With r²SCAN, we obtain for hexagonal CuLaPd in P-62m, #189 a ΔE_f of -0.54 eV atom⁻¹.
With vdW-DF3-opt2, we obtain for defect chalcopyrite mercury selenogallate in I-4, #82 a ΔE_f of -0.47 eV atom⁻¹.
With r²SCAN, we obtain for Sc3MgC4 in Immm a ΔE_f of -0.46 eV atom⁻¹.
Calculations on a random solid solution of Ir0.033B0.967As in F-43m, #216 with r²SCAN yield a ΔE_f of -0.06 eV atom⁻¹.
Calculations on orthorhombic Bi2O2(SO3) in Aem2, #39 with r²SCAN yield a ΔE_f of -1.34 eV atom⁻¹.
Calculations on monoclinic ScGaO in Pc, #7 with r²SCAN yield a ΔE_f of -2.28 eV atom⁻¹.
Calculations on rhombohedral YNi2RuGa4 in R-3m, #166 with r²SCAN yield a ΔE_f of -0.48 eV atom⁻¹.
With r²SCAN, we obtain for rhombohedral ThPa2O7 in R-3m, #166 a ΔE_f of -3.94 eV atom⁻¹.
With PET-MAD-S 1.6 (machine-learned potential), we obtain for tetragonal AgAu5Ga2 in I4/mmm, #139 (remark: doubtful: it relaxed to a cell whose proportions differ from the given one's by over 8%) a ΔE_f of -0.03 eV atom⁻¹.
With HSE06, we obtain for BeCdSi2P4 in I-4 a ΔE_f of -0.31 eV atom⁻¹.
Calculations on monoclinic Ca3Au8Si3 in C2/m, #12 with r²SCAN yield a ΔE_f of -0.54 eV atom⁻¹.
Calculations on orthorhombic Ac3RhO7 in Cmcm, #63 with r²SCAN yield a ΔE_f of -2.76 eV atom⁻¹.
With PET-OMat-S (machine-learned potential), we obtain for triclinic Mg2AsP7 in P1, #1 a ΔE_f of -0.31 eV atom⁻¹.
With TPSS, we obtain for ZrTa2Ge6 in C222 (remark: doubtful: it includes the strain energy of another functional's geometry) a ΔE_f of -0.43 eV atom⁻¹.
Calculations on tetragonal Ti4MoRh3 in P4/mmm, #123 with r²SCAN-L yield a ΔE_f of -0.63 eV atom⁻¹.
Calculations on Ca3ZnAl3Cd2 in P-62m with SevenNet-0 (machine-learned potential) (remark: doubtful: it relaxed to a cell whose proportions differ from the given one's by over 8%) yield a ΔE_f of -0.31 eV atom⁻¹.